Q: What does r2SCAN+rVV10 give for Zn4PbS2Se3 (R3m, #160)?
A: The unit cell volume (hexagonal axes) is 711.8 Å³, the number of formula units Z is 3 and the volume per atom is 23.73 Å³.